{"compound": "intermetallic GdPd3", "space_group": "Pm-3m", "method": "PBE0", "unit cell volume (Z = 1) [Å³]": 70.08}
{"compound": "LaRhIn2", "space_group": "Cmcm", "method": "DFT-r2SCAN", "cell volume V (16 atoms) [Å³]": 372.1}
{"compound": "intermetallic Pt7Al", "space_group": "Fm-3m", "method": "SG4", "cell volume (Z = 4) [Å³]": 472.6, "volume per atom [Å³]": 14.77}
{"compound": "Ag1 Au3 Bi2 In2 Sn2", "space_group": "P3m1", "method": "DFT-r2SCAN", "cell volume [Å³]": 283.5, "number of formula units Z": 1}
{"compound": "vanadium cobalt silicide VCoSi", "space_group": "Pnma", "method": "SevenNet-l3i5 (machine-learned potential)", "unit cell volume (Z = 4) [Å³]": 144.8}
{"compound": "Ba2SiSb6", "space_group": "P21/m", "method": "DFT-r2SCAN", "unit-cell volume (18 atoms) [Å³]": 623.5, "volume per atom [Å³]": 34.64}
{"compound": "CuCdGaO3", "space_group": "P3m1", "method": "MACE-MPA-0 (machine-learned potential)", "volume of the conventional unit cell [Å³]": 69.13, "number of formula units Z": 1}
{"compound": "Cd4 Mg1 S2 Se3", "space_group": "C2", "method": "PET-OMAD-S+D3(BJ) (machine-learned potential)", "unit cell volume [Å³]": 508.9, "number of formula units Z": 2, "volume per atom [Å³]": 25.45}
{"compound": "intermetallic MnFePdNi", "space_group": "P4mm", "method": "DFT-PBEsol", "cell volume V (4 atoms) [Å³]": 49.92, "volume per atom [Å³]": 12.48}
{"compound": "nickel scandium tin oxide NiSc2SnO6", "space_group": "P-6m2", "method": "rigid-ion Morse (force field)", "remark": "doubtful: it relaxed to a cell whose proportions differ from the given one's by over 8%", "unit-cell volume [Å³]": 123.5, "number of atoms in the cell": 10, "volume per atom [Å³]": 12.35}
{"compound": "rock-salt zirconium monocarbide", "space_group": "Fm-3m", "method": "DFT-PBEsol", "unit cell volume (Z = 4) [Å³]": 101.8, "volume per atom [Å³]": 12.72}
{"compound": "Ba1 O6 Sn1 Sr1 Ti1", "space_group": "I-4", "method": "SevenNet-l3i5 (machine-learned potential)", "unit cell volume (Z = 2) [Å³]": 269.5}
{"compound": "titanium molybdenum carbide TiMoC2", "space_group": "R-3m", "method": "PET-OMat-S (machine-learned potential)", "cell volume (hexagonal axes) [Å³]": 123.0, "number of atoms in the cell": 12}
{"compound": "barium manganese vanadium oxide BaMnV2O8", "space_group": "P-3", "method": "r2SCAN+U", "cell volume (12 atoms) [Å³]": 168.5}
{"compound": "magnesium lead zinc telluride Mg2PbZnTe4", "space_group": "R3m", "method": "DFT (LDA)", "conventional cell volume (hexagonal axes, Z = 3) [Å³]": 819.1}
{"compound": "intermetallic Ca4GaSn", "space_group": "P4/mmm", "method": "PET-MAD-S 1.6 (machine-learned potential)", "unit-cell volume [Å³]": 209.1, "number of atoms in the cell": 6}